1. WPtAg (P4/nmm): HSE06 hybrid DFT unit cell volume (6 atoms) 95.98 Å³
2. Ga-I: SevenNet-0 (machine-learned potential) (remark: doubtful: it relaxed to a cell whose proportions differ from the given one's by over 8%) conventional cell volume (8 atoms) 162.0 Å³, volume per atom 20.25 Å³